r²SCAN, of the electrons alone, at long wavelengths gives Al2 C1 Te1 (Pna21, #33) a n_max − n_min of 0.122 and a refraction index of 2.897.
r²SCAN gives PbAc3Ga5O14 (P321) (at 600 K) a cubic force at classical thermal amplitudes (% of harmonic) of 23, a percentage of the inverse lifetime of heat-carrying phonons due to four-phonon collisions of 26 and a coherences' conductivity κC as a percentage of total lattice thermal conductivity of 62.
HSE gives Al1 Bi1 O6 Sr2 (P21/c, #14) a calculated minimum direct energy gap of 2.39 eV, a calculated SOC-corrected band gap of 2.42 eV and a calculated direct gap Eg,dir with spin-orbit coupling included of 2.42 eV.
GGA-PBEsol gives Li3 Na1 O4 Pt1 (P1, #1) an average volume per atom of 11.1 Å3/atom.